Simulation summary

Compound & Space group & Functional & Remark & Result \\
\hline
tetragonal CaZnSi2N4 & I-4, no. 82 & r²SCAN & signs depend on the cell's orientation & piezo coefficient d14 4.1 pC/N; piezo coefficient d15 3.4 pC/N; piezo coefficient d31 1.7 pC/N; piezo coefficient d36 13.3 pC/N \\
monoclinic MnInTeO6 & Pc, no. 7 & r2SCAN+U and HSE06 & signs depend on the cell's orientation & piezo coefficient d31 -4.5 pC/N; piezo coefficient d32 -4.5 pC/N; piezo coefficient d33 5.7 pC/N; piezo coefficient d35 2.4 pC/N \\
YNb3(PO4)6 & R3 & r²SCAN & signs depend on the cell's orientation & piezo coefficient d11 -0.6 pC/N; piezo coefficient d14 0.7 pC/N; piezo coefficient d15 0.5 pC/N; piezo coefficient d22 0.4 pC/N; piezo coefficient d31 1.3 pC/N; piezo coefficient d33 -0.8 pC/N \\
Sr3CaCu2O6 & Cm & r2SCAN and HSE06 & signs depend on the cell's orientation & piezo coefficient d11 -0.8 pC/N; piezo coefficient d12 -0.3 pC/N; piezo coefficient d13 0.6 pC/N; piezo coefficient d15 -0.8 pC/N; piezo coefficient d24 0.5 pC/N; piezo coefficient d26 1.8 pC/N \\
Li8GeO6 & P63cm & r²SCAN & signs depend on the cell's orientation & piezo coefficient d15 -0.7 pC/N; piezo coefficient d31 -0.3 pC/N; piezo coefficient d33 -1.0 pC/N \\
triclinic MgHfV2O6 & P1, no. 1 & r2SCAN+U and HSE06 & signs depend on the cell's orientation & piezo coefficient d31 0.9 pC/N; piezo coefficient d32 0.9 pC/N; piezo coefficient d33 -3.2 pC/N; piezo coefficient d34 -0.2 pC/N; piezo coefficient d35 0.3 pC/N; piezo coefficient d36 1.0 pC/N \\
tetragonal MgMnVF6 & P42nm, no. 102 & r2SCAN+U and HSE06 & signs depend on the cell's orientation & piezo coefficient d15 0.5 pC/N; piezo coefficient d31 0.5 pC/N; piezo coefficient d33 -0.8 pC/N \\
Ag3AsO4 & R3c & r²SCAN & signs depend on the cell's orientation & piezo coefficient d15 -8.8 pC/N; piezo coefficient d22 -12.5 pC/N; piezo coefficient d31 -3.8 pC/N; piezo coefficient d33 7.7 pC/N \\